We ran r²SCAN+rVV10 with HSE06 band edges on SrO(100) (Fm-3m) contacted by Al(100) (Fm-3m) (remark: this method failed a lab check: a barrier's change between two metals on one substrate) and found that its Schottky barrier to the conduction band is 1.50 eV and its Schottky barrier to the valence band is 3.27 eV.
When a NiSi contact to BeTe(110) is calculated with r²SCAN with HSE06 band edges (remark: this method failed a lab check: a barrier's change between two contacts on one III–V crystal; this method failed a lab check: a barrier's change between two nitrides or other such compounds on Si or Ge), the Schottky barrier to the conduction band is 1.87 eV and the Schottky barrier to the valence band is 0.543 eV.
We ran r²SCAN+rVV10 with HSE06 band edges on NiTiO3(0001) (R-3) contacted by Al(111) (Fm-3m) (remark: this method failed a lab check: a barrier's change between two metals on one substrate) and found that its Schottky barrier to the conduction band is 0.96 eV and its Schottky barrier to the valence band is 3.21 eV.
We ran r²SCAN+rVV10 with HSE06 band edges on SnO2(110) (P42/mnm) contacted by Ir2P(110) (Fm-3m) (remark: this method failed a lab check: a barrier's change between two metals on one substrate) and found that its Schottky barrier to the conduction band is -0.0361 eV and its Schottky barrier to the valence band is 2.89 eV.
We ran r²SCAN+rVV10 with HSE06 band edges on the MgO(001)/Cu(111) interface and found that its Schottky barrier to the conduction band is 3.51 eV.
When the NaCl(110)/Ir(001) interface is calculated with r²SCAN+rVV10 with HSE06 band edges, the Schottky barrier to the conduction band is 2.78 eV.
When a Re contact to InAs(110) is calculated with r²SCAN with HSE06 band edges (remark: this method failed a lab check: a barrier's change between two contacts on one III–V crystal; this method failed a lab check: a barrier's change between two nitrides or other such compounds on Si or Ge), the Schottky barrier to the conduction band is -0.606 eV and the Schottky barrier to the valence band is 0.855 eV.
When a HfSn contact to InAlAs2(110) is calculated with r²SCAN with HSE06 band edges (remark: this method failed its lab check), the Schottky barrier to the conduction band is 0.37 eV and the Schottky barrier to the valence band is 0.99 eV.
We ran r²SCAN with HSE06 band edges on an Ir contact to InAs(001) (remark: this method failed a lab check: a barrier's change between two contacts on one III–V crystal; this method failed a lab check: a barrier's change between two nitrides or other such compounds on Si or Ge) and found that its Schottky barrier to the conduction band is -0.143 eV and its Schottky barrier to the valence band is 0.393 eV.
We ran r²SCAN+rVV10 with HSE06 band edges on Fm-3m Au(111) on I-42m Ag2BaGeS4(100), fit 2 (remark: this method failed a lab check: a barrier's change between two metals on one substrate) and found that its Schottky barrier to the conduction band is 1.29 eV and its Schottky barrier to the valence band is 0.338 eV.
When Ca3SnO(100) (Pm-3m) contacted by MoP(10-10) (P-6m2) is calculated with r²SCAN+rVV10 with HSE06 band edges (remark: this method failed a lab check: a barrier's change between two metals on one substrate), the Schottky barrier to the conduction band is 0.749 eV and the Schottky barrier to the valence band is -0.509 eV.
We ran r²SCAN with HSE06 band edges on a NbB contact to Si(111) (remark: this method failed its lab check) and found that its Schottky barrier to the conduction band is 0.39 eV and its Schottky barrier to the valence band is 0.73 eV.
When the CaO(001)/In(101) interface is calculated with r²SCAN+rVV10 with HSE06 band edges, the Schottky barrier to the conduction band is 2.20 eV.
We ran r²SCAN+rVV10 with HSE06 band edges on the CaF2(111)/RuAl(110) interface and found that its Schottky barrier to the conduction band is 3.71 eV.
We ran r²SCAN with HSE06 band edges on a PdCoO2 contact to Si(111) (remark: this method failed its lab check) and found that its Schottky barrier to the conduction band is -0.05 eV and its Schottky barrier to the valence band is 1.17 eV.
Measurements on Ga on InP find a Schottky barrier for electrons of 0.6 eV (single crystal, (110) face, n-type, clean UHV-cleaved surface, I-V). When a Ga contact to InP(001) is calculated with r²SCAN with HSE06 band edges (remark: this method failed a lab check: a barrier's change between two contacts on one III–V crystal; this method failed a lab check: a barrier's change between two nitrides or other such compounds on Si or Ge), the Schottky barrier to the conduction band is 0.39 eV and the Schottky barrier to the valence band is 0.95 eV.
We ran r²SCAN+rVV10 with HSE06 band edges on Nb(110) on HfO2(101) (tetragonal zirconia structure) and found that its Schottky barrier to the conduction band is 1.88 eV.
We ran r²SCAN+rVV10 with HSE06 band edges on the Sr-terminated SrHfO3(101)/Ta(110) interface and found that its Schottky barrier to the conduction band is 1.24 eV.
When NaTlO2(10-14) (R-3m) contacted by Pt(111) (Fm-3m) is calculated with r²SCAN+rVV10 with HSE06 band edges (remark: this method failed a lab check: a barrier's change between two metals on one substrate), the Schottky barrier to the conduction band is -0.219 eV and the Schottky barrier to the valence band is 2.05 eV.
We ran r²SCAN+rVV10 with HSE06 band edges on InP(111)B (F-43m) contacted by ZrB2(0001) (P6/mmm) (remark: this method failed a lab check: a barrier's change between two metals on one substrate) and found that its Schottky barrier to the conduction band is 0.287 eV and its Schottky barrier to the valence band is 1.09 eV.
We ran r²SCAN+rVV10 with HSE06 band edges on GaTe monolayer/Ru(0001) (remark: this method failed a lab check: a barrier's change between two contacts, against spectra) and found that its Schottky barrier to the conduction band is 0.755 eV and its Schottky barrier to the valence band is 1.37 eV.
We ran r²SCAN with HSE06 band edges on a CoSi2 contact to Si(001), with Li segregated at the interface (remark: this method failed its lab check) and found that its Schottky barrier to the conduction band is 0.44 eV and its Schottky barrier to the valence band is 0.68 eV.
In experiments on Ag on Al2O3, the Schottky barrier for electrons is 2.71 eV (film, 77 K, 2.5 nm thermally grown AlOx tunnel barrier, Fowler-Nordheim tunnelling onset). When Ag(001) on Al2O3(100) (β-gallia structure) is calculated with r²SCAN+rVV10 with HSE06 band edges, the Schottky barrier to the conduction band is 2.37 eV.
We ran r²SCAN+rVV10 with HSE06 band edges on SnO2(100) (P42/mnm) contacted by TaC(100) (Fm-3m) (remark: this method failed a lab check: a barrier's change between two metals on one substrate) and found that its Schottky barrier to the conduction band is -0.524 eV and its Schottky barrier to the valence band is 3.38 eV.